Computed values

With r2SCAN, we obtain for YCuZnAl₂ (I4mm, no. 107) an energy above hull (E_hull) of 0.0 meV per atom, a cohesive energy of 3.82 eV per atom, a density of states at the Fermi energy of 0.34 per eV per atom, a γ_bare of 3.95 mJ/(mol K²) and a mass density of 5.13 g/cm3.
With r2SCAN+rVV10, we obtain for SbTe2 (P-3m1) an energy above hull (E_hull) of 64 meV per atom, a cohesive energy of 2.64 eV per atom, a density of states at the Fermi energy of 0.68 per eV per atom, a γ_bare of 4.80 mJ/(mol K²), a mass density of 6.56 g/cm3 and a formation energy with SOC of -0.042 eV per atom.
Calculations on ZrNbCu2Si4 (P4mm) with r2SCAN yield an energy above hull (E_hull) of 19 meV per atom, a cohesive energy of 5.32 eV per atom, a density of states at the Fermi energy of 0.18 per eV per atom, a γ_bare of 3.36 mJ/(mol K²) and a mass density of 5.98 g/cm3.
With r2SCAN, we obtain for Mg₄TiNb₃N₈ (R3̄m, no. 166) an energy above hull (E_hull) of 67 meV per atom, a cohesive energy of 5.63 eV per atom, a density of states at the Fermi energy of 0.27 per eV per atom, a γ_bare of 10.4 mJ/(mol K²) and a mass density of 5.41 g/cm3.
With r2SCAN, we obtain for LaPdPtAl (R3m, no. 160) an energy above hull (E_hull) of 31 meV per atom, a cohesive energy of 5.39 eV per atom, a density of states at the Fermi energy of 0.55 per eV per atom, a γ_bare of 5.20 mJ/(mol K²), a mass density of 9.30 g/cm3 and a formation energy with SOC of -1.057 eV per atom.
Calculations on TiPdSi (Pnma, no. 62) with r2SCAN yield an energy above hull (E_hull) of 0.0 meV per atom, a cohesive energy of 5.35 eV per atom, a density of states at the Fermi energy of 0.13 per eV per atom, a γ_bare of 0.96 mJ/(mol K²) and a mass density of 6.87 g/cm3.
Calculations on Ca₆BiO₈ (Fm3̄m, no. 225) with r2SCAN yield an energy above hull (E_hull) of 51 meV per atom, a cohesive energy of 5.27 eV per atom, a density of states at the Fermi energy of 0.21 per eV per atom, a γ_bare of 7.3 mJ/(mol K²), a mass density of 4.29 g/cm3 and a formation energy with SOC of -2.741 eV per atom.
Calculations on La₂AgAs (Cmcm, no. 63) with r2SCAN+rVV10 yield an energy above hull (E_hull) of 118 meV per atom, a cohesive energy of 4.59 eV per atom, a density of states at the Fermi energy of 0.52 per eV per atom, a γ_bare of 4.92 mJ/(mol K²) and a mass density of 6.41 g/cm3.
Calculations on La₃SnN₂ (Pmmn, no. 59) with r2SCAN+rVV10 yield an energy above hull (E_hull) of 48 meV per atom, a cohesive energy of 5.62 eV per atom, a density of states at the Fermi energy of 0.53 per eV per atom, a γ_bare of 7.50 mJ/(mol K²), a mass density of 6.27 g/cm3 and a formation energy with SOC of -1.332 eV per atom.
With r2SCAN, we obtain for Sr₂PdGe₂ (C2/m, no. 12) an energy above hull (E_hull) of 33 meV per atom, a cohesive energy of 3.82 eV per atom, a density of states at the Fermi energy of 0.50 per eV per atom, a γ_bare of 5.90 mJ/(mol K²) and a mass density of 5.47 g/cm3.
Calculations on Sn₃AsTeS (P2₁/m, no. 11) with r2SCAN+rVV10 yield an energy above hull (E_hull) of 112 meV per atom, a cohesive energy of 3.36 eV per atom, a density of states at the Fermi energy of 0.31 per eV per atom, a γ_bare of 4.38 mJ/(mol K²), a mass density of 5.34 g/cm3 and a formation energy with SOC of -0.179 eV per atom.
Calculations on ScZrAu₂ (Pm, no. 6) with r2SCAN yield an energy above hull (E_hull) of 12 meV per atom, a cohesive energy of 4.86 eV per atom, a density of states at the Fermi energy of 0.64 per eV per atom, a γ_bare of 6.00 mJ/(mol K²), a mass density of 10.9 g/cm3 and a formation energy with SOC of -0.768 eV per atom.